First-principles data

We ran LDA on tetragonal Sn3PbSe2S2 (P4/mmm) and found that its unit cell volume (Z = 1) is 197.5 Å³. We ran r²SCAN on BaIrH6 (R-3m) and found that its unit cell volume (hexagonal axes) is 290.2 Å³ and its number of formula units Z is 3. We ran BEEF-vdW on tetragonal HgInGa4Se8 (P-42m) and found that its unit cell volume (14 atoms) is 394.7 Å³ and its volume per atom is 28.19 Å³. When orthorhombic Pb3CdSeTe3 (Amm2) is calculated with r²SCAN, the unit cell volume is 535.2 Å³, the number of atoms in the cell is 16 and the volume per atom is 33.45 Å³. When orthorhombic Nb5Au (Cmmm) is calculated with PBEsol, the unit cell volume (Z = 2) is 208.0 Å³ and the volume per atom is 17.33 Å³. We ran r²SCAN on cubic LiCa2Al (Fm-3m) and found that its unit cell volume is 441.0 Å³ and its number of formula units Z is 4. When LaY3Sb3Bi (Immm) is calculated with r²SCAN, the unit cell volume (16 atoms) is 507.8 Å³. When rock-salt GaP (Fm-3m) is calculated with PET-OMAD-S (machine-learned potential), the unit cell volume (8 atoms) is 131.8 Å³. When trigonal Hf2TiSe3Te3 (P3m1) is calculated with HSE06+D3(BJ), the unit cell volume is 223.3 Å³, the number of atoms in the cell is 9 and the volume per atom is 24.81 Å³. When tetragonal Ac2NiO4 (P4/nmm) is calculated with r²SCAN+U+rVV10, the unit cell volume is 213.8 Å³, the number of formula units Z is 2 and the volume per atom is 15.27 Å³. When tetragonal Mn4Ta4Si7 (I4/mmm) is calculated with PBE, the unit cell volume (Z = 4) is 807.6 Å³. We ran r²SCAN on orthorhombic NbRhSi (Pnma) and found that its unit cell volume (12 atoms) is 175.7 Å³. We ran r²SCAN on orthorhombic Zn2Cd2S2SeTe (Fmm2) and found that its unit cell volume is 810.8 Å³ and its number of formula units Z is 4. We ran r²SCAN+rVV10 on triclinic Re3HSe4 (P-1) and found that its unit cell volume is 323.4 Å³ and its number of formula units Z is 2. We ran PBEsol on TaW5Mo2 (Pm) and found that its unit cell volume is 126.4 Å³, its number of formula units Z is 1 and its volume per atom is 15.80 Å³. We ran PBE+D3 on kagome CsTi3Bi5 and found that its unit cell volume is 263.7 Å³ and its number of formula units Z is 1.